DFT results

| Compound | Space group | Case | Method | Result |
|---|---|---|---|---|
| LiAgS | F-43m | temperature: 300, carriers: holes, doping: 19 | r2SCAN | electronic contribution to the dielectric constant as entered in AMSET 6.2; static permittivity entered in the AMSET transport calculation 13.4; effective polar optical phonon energy ħω_po 36 meV; longitudinal modulus C_L as entered in AMSET 82 GPa |
| SrHgZn | P6_3/mmc | - | r2SCAN | cell volume per atom 27 A^3/atom |
| MoP2Se2 | P6_3/mmc | - | HSE06 | theoretical min. direct gap 1.95 eV |
| ZrTaAl2 | P4/mmm | - | PBEsol | incompressibility 136 GPa |